DFT results

- CuScTiS₄ (Imma, No. 74): r2SCAN K/G 2.27, longitudinal wave speed cL 6.30 km s⁻¹, speed of sound (transverse waves) 3.32 km s⁻¹, average acoustic velocity 3.71 km s⁻¹, Debye temperature θD 415 K, lower limit of lattice thermal conductivity 1.0 W/(m K)
- Sr₅Sn₃F (I4/mcm, No. 140): r2SCAN (remark: metallic, and in good metals electrons carry most of the heat) K/G 1.44, longitudinal wave speed cL 3.81 km s⁻¹, speed of sound (transverse waves) 2.28 km s⁻¹, average acoustic velocity 2.53 km s⁻¹, Debye temperature θD 235 K, lower limit of lattice thermal conductivity 0.45 W/(m K)
- BaLaAgTe₃ (Cmcm, No. 63): r2SCAN+rVV10 K/G 2.50, longitudinal wave speed cL 3.01 km s⁻¹, speed of sound (transverse waves) 1.54 km s⁻¹, average acoustic velocity 1.73 km s⁻¹, Debye temperature θD 158 K, lower limit of lattice thermal conductivity 0.32 W/(m K)
- ZrZn₂Sn (P4/mmm, No. 123): r2SCAN (remark: metallic, and in good metals electrons carry most of the heat) K/G 1.63, longitudinal wave speed cL 4.89 km s⁻¹, speed of sound (transverse waves) 2.84 km s⁻¹, average acoustic velocity 3.16 km s⁻¹, Debye temperature θD 358 K, lower limit of lattice thermal conductivity 0.85 W/(m K)
- Ti₃NbV₂(PO₄)₆ (R3, No. 146): r2SCAN+U K/G 2.33, longitudinal wave speed cL 8.00 km s⁻¹, speed of sound (transverse waves) 4.18 km s⁻¹, average acoustic velocity 4.67 km s⁻¹, Debye temperature θD 598 K, lower limit of lattice thermal conductivity 1.7 W/(m K)
- IrGa₂Al (Cmcm, No. 63): r2SCAN (remark: metallic, and in good metals electrons carry most of the heat) K/G 4.53, longitudinal wave speed cL 4.24 km s⁻¹, speed of sound (transverse waves) 1.75 km s⁻¹, average acoustic velocity 1.98 km s⁻¹, Debye temperature θD 235 K, lower limit of lattice thermal conductivity 0.68 W/(m K)
- Y₃ZrIr₄ (P4/mmm, No. 123): r2SCAN (remark: metallic, and in good metals electrons carry most of the heat) K/G 3.05, longitudinal wave speed cL 4.25 km s⁻¹, speed of sound (transverse waves) 2.03 km s⁻¹, average acoustic velocity 2.28 km s⁻¹, Debye temperature θD 253 K, lower limit of lattice thermal conductivity 0.64 W/(m K)
- ludwigite-type Ni₂CrO₂(BO₃): r2SCAN+U K/G 2.14, longitudinal wave speed cL 7.91 km s⁻¹, speed of sound (transverse waves) 4.24 km s⁻¹, average acoustic velocity 4.74 km s⁻¹, Debye temperature θD 671 K, lower limit of lattice thermal conductivity 2.1 W/(m K)